Computed values

With r²SCAN, we obtain for Mg$_3$Rh$_4$B$_2$ (P2/m) an ω$_p$ of 3.88 eV, a √⟨v_F²⟩ of 5.06 ×10⁵ m/s, a λ × ρ$_0$ of 17.9 ×10⁻¹⁶ Ω m², a min. plasma freq. of 3.62 eV, a largest principal value of ω$_p$ of 4.13 eV and a product of resistivity and electron mean free path along the most favourable axis of 15.5 ×10⁻¹⁶ Ω m².